Computed values

## FePd3 in Pmmn, #59
DFT-r2SCAN results
distance to the convex hull: 12 meV atom⁻¹
cohesive energy: 4.39 eV/atom
electronic density of states at the Fermi level N(EF): 0.42 per eV per atom
bare linear specific-heat coefficient γb: 3.96 mJ/(mol K²)
density ρ: 10.83 g/cm^3
experiment: FePd3 (Pm-3m): Sommerfeld coefficient = 32.68 mJ/(mol K²) (atomically ordered alloy)

## La2Rh5Si2 in P4/mmm, #123
DFT-r2SCAN results
distance to the convex hull: 106 meV atom⁻¹
cohesive energy: 5.82 eV/atom
electronic density of states at the Fermi level N(EF): 0.47 per eV per atom
bare linear specific-heat coefficient γb: 10.08 mJ/(mol K²)
density ρ: 8.88 g/cm^3

## Sc2Rh5GeSi2 in P4/mbm, #127
DFT-r2SCAN results
distance to the convex hull: 74 meV atom⁻¹
cohesive energy: 5.81 eV/atom
electronic density of states at the Fermi level N(EF): 0.42 per eV per atom
bare linear specific-heat coefficient γb: 9.9 mJ/(mol K²)
density ρ: 8.13 g/cm^3

## Gd8Rh5C12 in C2/m, #12
DFT-r2SCAN results
distance to the convex hull: 0.0 meV atom⁻¹
cohesive energy: 6.48 eV/atom
electronic density of states at the Fermi level N(EF): 0.23 per eV per atom
bare linear specific-heat coefficient γb: 13.8 mJ/(mol K²)
density ρ: 8.44 g/cm^3